First-principles data

Crystal; Symmetry; Functional; Result; measured
Co2FeF6; C2/m; r²SCAN+U shifted to the HSE06 gap; "refractive index n in the crystallographic c direction at λ = 589 nm 1.55; real part of the refractive index for E ∥ b at 589 nm 1.58; n (E ∥ a, λ = 589 nm) 1.59"; -
Ca₂NiRhO₆; No. 12; r²SCAN+U shifted to the HSE06 gap; "real part of the refractive index for E ∥ b at 589 nm 2.58; n (E ∥ a, λ = 589 nm) 2.89; refractive index at 589 nm normal to the ab plane 3.18"; -
AcNiTcO6; P312; r²SCAN+U shifted to the HSE06 gap; "RI at 589 nm (polarization ⊥ c) 3.12; refractive index n in the crystallographic c direction at λ = 589 nm 3.02"; -
NiV₂O₆; No. 12; r²SCAN+U shifted to the HSE06 gap; "refractive index approximately perpendicular to (001) at a wavelength of 589 nm 2.33; real part of the refractive index for E ∥ b at 589 nm 2.39; 589 nm refractive index along an indicatrix axis inclined at 4° to a 2.63"; -
TmTiO3Cl; C2/m; r²SCAN shifted to the HSE06 gap; "refractive index (589 nm, 43° from c) 2.03; real part of the refractive index for E ∥ b at 589 nm 2.05; 589 nm refractive index along an indicatrix axis inclined at 26° to a 2.10"; -
ZrSnTe₃; No. 62; r²SCAN+rVV10 shifted to the HSE06 gap; "n (E ∥ a, λ = 589 nm) 4.02; real part of the refractive index for E ∥ b at 589 nm 3.25; refractive index n in the crystallographic c direction at λ = 589 nm 4.32"; -
AcTeBr; No. 62; r²SCAN+rVV10 shifted to the HSE06 gap; "n (E ∥ a, λ = 589 nm) 2.80; real part of the refractive index for E ∥ b at 589 nm 2.80; refractive index n in the crystallographic c direction at λ = 589 nm 2.68"; -
C15H10BF2NO; P-1; r²SCAN+rVV10 shifted to the HSE06 gap; "589 nm refractive index along an indicatrix axis inclined at 19° to a 1.57; refractive index n at 33° from [010] (λ = 589 nm) 2.05; refractive index (589 nm, 41° from c) 2.54"; -
Na3LiNiSeO6; C2; r²SCAN+U shifted to the HSE06 gap; "refractive index at 589 nm normal to the ab plane 1.79; real part of the refractive index for E ∥ b at 589 nm 1.86; n (E ∥ a, λ = 589 nm) 1.86"; -
Bi₂OS₂; No. 36; r²SCAN shifted to the HSE06 gap; "n (E ∥ a, λ = 589 nm) 3.78; real part of the refractive index for E ∥ b at 589 nm 3.66; refractive index n in the crystallographic c direction at λ = 589 nm 3.34"; -
K₆Mg₂O₅; No. 12; r²SCAN shifted to the HSE06 gap; "real part of the refractive index for E ∥ b at 589 nm 1.67; 589 nm refractive index along an indicatrix axis inclined at 41° to a 1.67; refractive index (589 nm, 46° from c) 1.73"; -
Al₄SiO₈; No. 12; r²SCAN shifted to the HSE06 gap; "589 nm refractive index along an indicatrix axis inclined at 59° to a 1.66; refractive index (589 nm, 24° from c) 1.68; real part of the refractive index for E ∥ b at 589 nm 1.70"; Al4SiO8 (2:1 mullite, Pbam): refractive index = 1.66 (approximate average index)
YCrGeO₅; No. 55; r²SCAN+U shifted to the HSE06 gap; "n (E ∥ a, λ = 589 nm) 1.97; real part of the refractive index for E ∥ b at 589 nm 2.04; refractive index n in the crystallographic c direction at λ = 589 nm 2.03"; -
C₈H₂Cl₂O₄Zn; No. 14; r²SCAN+rVV10 shifted to the HSE06 gap; "refractive index (589 nm, 8° from c) 1.61; real part of the refractive index for E ∥ b at 589 nm 1.93; n (λ = 589 nm, E nearly ⊥ bc) 2.05"; -
Ba₂Mg(OH)₆; No. 14; r²SCAN shifted to the HSE06 gap; "n (λ = 589 nm, E nearly ⊥ bc) 1.70; real part of the refractive index for E ∥ b at 589 nm 1.71; refractive index (589 nm, 7° from c) 1.72"; -
Cu₂Ti₃P₆TeO₂₄; No. 146; r²SCAN shifted to the HSE06 gap; "RI at 589 nm (polarization ⊥ c) 2.19; refractive index n in the crystallographic c direction at λ = 589 nm 2.67"; -
CaCuSiO4·H2O; P21/c; r²SCAN shifted to the HSE06 gap; "589 nm refractive index along an indicatrix axis inclined at 25° to a 1.70; real part of the refractive index for E ∥ b at 589 nm 1.72; refractive index (589 nm, 38° from c) 1.73"; refractive index = 1.709 (stringhamite, at 589 nm, least principal value)
K₃Ac₂BiS₆; No. 12; r²SCAN shifted to the HSE06 gap with spin–orbit coupling; "refractive index at 589 nm normal to the ab plane 2.35; real part of the refractive index for E ∥ b at 589 nm 2.54; n (E ∥ a, λ = 589 nm) 2.54"; -
K₄P₂Se₆·4H₂O; No. 64; r²SCAN shifted to the HSE06 gap; "n (E ∥ a, λ = 589 nm) 2.17; real part of the refractive index for E ∥ b at 589 nm 1.98; refractive index n in the crystallographic c direction at λ = 589 nm 2.16"; -
LaNbVO₆; No. 5; r²SCAN+U shifted to the HSE06 gap; "refractive index (589 nm, 24° from c) 2.07; real part of the refractive index for E ∥ b at 589 nm 2.17; 589 nm refractive index along an indicatrix axis inclined at 25° to a 2.28"; -
RbSn(SO₄)₂; No. 147; r²SCAN shifted to the HSE06 gap; "RI at 589 nm (polarization ⊥ c) 1.72; refractive index n in the crystallographic c direction at λ = 589 nm 1.76"; -
Sr₃WO₆; No. 14; r²SCAN shifted to the HSE06 gap; "refractive index (589 nm, 12° from c) 2.02; 589 nm refractive index along an indicatrix axis inclined at 23° to a 2.04; real part of the refractive index for E ∥ b at 589 nm 2.04"; -
MnTiTaO₆; No. 102; r²SCAN+U shifted to the HSE06 gap; "RI at 589 nm (polarization ⊥ c) 2.32; refractive index n in the crystallographic c direction at λ = 589 nm 2.56"; -
CuSc₂(P₂O₇)₂; No. 14; r²SCAN shifted to the HSE06 gap; "589 nm refractive index along an indicatrix axis inclined at 6° to a 1.61; real part of the refractive index for E ∥ b at 589 nm 1.61; refractive index approximately perpendicular to (001) at a wavelength of 589 nm 1.63"; -